First-principles data

crystal	space group	functional	result
Ni8Ru	I4/mmm	r2SCAN	conventional cell volume 197.8 Å³; number of atoms in the cell 18; volume per atom 10.99 Å³
CdPdSeO6	P-31c	r2SCAN+rVV10	unit cell volume (18 atoms) 206.1 Å³
Sr$_5$Mn$_5$O$_{13}$	P4/m, No. 83	r2SCAN	unit cell volume 280.6 Å³; number of formula units Z 1
Au5Ag	P-62m	r2SCAN	conventional cell volume (Z = 1) 105.1 Å³; volume per atom 17.52 Å³
InGa$_2$Al$_3$P$_6$	Pm, No. 6	PBEsol	unit cell volume (Z = 1) 252.9 Å³
EuCu$_2$Si$_2$	I4/mmm, No. 139	PET-OMat-S (machine-learned potential)	unit-cell volume 166.7 Å³; number of atoms in the cell 10
Ti$_2$V$_3$S$_6$	R$\bar{3}$, No. 148	r2SCAN	unit-cell volume (hexagonal axes) 549.4 Å³; number of atoms in the cell 33
TaNb	Pm$\bar{3}$m, No. 221	PBE	unit cell volume 36.39 Å³; number of formula units Z 1